- Ba2MgRh4Sb3 [P-4m2, #115]: DFT-r2SCAN stiffness matrix element C11 125 GPa, stiffness matrix element C12 61.0 GPa, stiffness matrix element C13 79.3 GPa, stiffness matrix element C33 119 GPa, stiffness matrix element C44 40.2 GPa, stiffness matrix element C66 21.0 GPa
- beta-nickelous oxalate: r2SCAN+U stiffness matrix element C11 321 GPa, stiffness matrix element C12 35.6 GPa, stiffness matrix element C13 52.9 GPa, stiffness matrix element C22 68.3 GPa, stiffness matrix element C23 39.1 GPa, stiffness matrix element C33 93.3 GPa
- Sr3ZrTi2O9 [P-3m1, #164]: DFT-r2SCAN stiffness matrix element C11 323 GPa, stiffness matrix element C12 106 GPa, stiffness matrix element C13 112 GPa, stiffness matrix element C33 305 GPa, stiffness matrix element C44 118 GPa, stiffness matrix element C14 -9.4 GPa
- SrMg2Ag4Al [R-3m]: DFT-r2SCAN stiffness matrix element C11 105 GPa, stiffness matrix element C12 37.6 GPa, stiffness matrix element C13 33.4 GPa, stiffness matrix element C33 61.2 GPa, stiffness matrix element C44 18.1 GPa, stiffness matrix element C14 -11.8 GPa
- Ca2Au2In3 [C2/m, #12]: DFT-r2SCAN stiffness matrix element C44 34.1 GPa, stiffness matrix element C55 22.4 GPa, stiffness matrix element C66 29.1 GPa, stiffness matrix element C15 3.5 GPa, stiffness matrix element C25 0.0 GPa, stiffness matrix element C35 3.0 GPa
- Y4PtPS2 [P2/m]: DFT-r2SCAN stiffness matrix element C46 18.7 GPa
- C16H16Ag2F6N2O6S4 [P-1, #2]: r2SCAN+rVV10 stiffness matrix element C11 20.9 GPa, stiffness matrix element C12 10.3 GPa, stiffness matrix element C13 17.3 GPa, stiffness matrix element C22 21.3 GPa, stiffness matrix element C23 11.2 GPa, stiffness matrix element C33 25.5 GPa
- TbMoO4F [P21/c, #14]: DFT-r2SCAN stiffness matrix element C11 146 GPa, stiffness matrix element C12 68.5 GPa, stiffness matrix element C13 63.5 GPa, stiffness matrix element C22 145 GPa, stiffness matrix element C23 58.0 GPa, stiffness matrix element C33 158 GPa
- SrAgAuAl2 [Imm2, #44]: DFT-r2SCAN stiffness matrix element C44 32.4 GPa, stiffness matrix element C55 17.3 GPa, stiffness matrix element C66 15.8 GPa
- Pt3Ga [I4/mcm, #140]: DFT-r2SCAN stiffness matrix element C11 335 GPa, stiffness matrix element C12 157 GPa, stiffness matrix element C13 202 GPa, stiffness matrix element C33 311 GPa, stiffness matrix element C44 79.0 GPa, stiffness matrix element C66 37.0 GPa
- Ru2Sb3Te [Pm]: DFT-r2SCAN stiffness matrix element C44 57.0 GPa, stiffness matrix element C55 113 GPa, stiffness matrix element C66 94.2 GPa, stiffness matrix element C15 3.0 GPa, stiffness matrix element C25 3.1 GPa, stiffness matrix element C35 1.2 GPa
- SrRh12B6 [R-3m, #166]: DFT-r2SCAN stiffness matrix element C11 331 GPa, stiffness matrix element C12 181 GPa, stiffness matrix element C13 153 GPa, stiffness matrix element C33 370 GPa, stiffness matrix element C44 96.9 GPa, stiffness matrix element C14 -22.8 GPa
- Cu2CoSiO5 [C2/m, #12]: r2SCAN+U stiffness matrix element C46 -21.6 GPa
- Zr5C3N2 [R-3m, #166]: DFT-r2SCAN stiffness matrix element C11 486 GPa, stiffness matrix element C12 121 GPa, stiffness matrix element C13 126 GPa, stiffness matrix element C33 471 GPa, stiffness matrix element C44 184 GPa, stiffness matrix element C14 7.8 GPa
- LaNiZn [C2/m, #12]: DFT-r2SCAN stiffness matrix element C44 31.8 GPa, stiffness matrix element C55 26.2 GPa, stiffness matrix element C66 19.1 GPa, stiffness matrix element C15 -12.6 GPa, stiffness matrix element C25 0.4 GPa, stiffness matrix element C35 0.7 GPa
- Ba3Mo2O8 [C2, #5]: r2SCAN+U stiffness matrix element C11 75.5 GPa, stiffness matrix element C12 37.6 GPa, stiffness matrix element C13 36.0 GPa, stiffness matrix element C22 90.2 GPa, stiffness matrix element C23 46.2 GPa, stiffness matrix element C33 131 GPa